Computed values

When La incorporated on the Ba sublattice (La_Ba) in Ba₂ScRuO₆ (space group Fm-3m) (1 in every 6 substituted) is calculated with HSE06 hybrid DFT (remark: not the ground state), the substitution energy is -1.7 eV. When Li substituting for Al (site 1 of 3) in MnAl6 (space group Cmcm) (1 in 24) is calculated with r2SCAN meta-GGA, the substitution energy is 0.7 eV. We ran r2SCAN meta-GGA on Pb substituting for Bi (site 2 of 2) in a sheet of SnGeBi4Te8 (1 in 8) (remark: doubtful) and found that its substitution energy is 0.0 eV. We ran r2SCAN meta-GGA on W incorporated on the Nb sublattice (W_Nb) in TiNbCo₄Ag₂ (space group P-4m2) (1 in every 4 substituted) (remark: doubtful) and found that its substitution energy is 1.2 eV.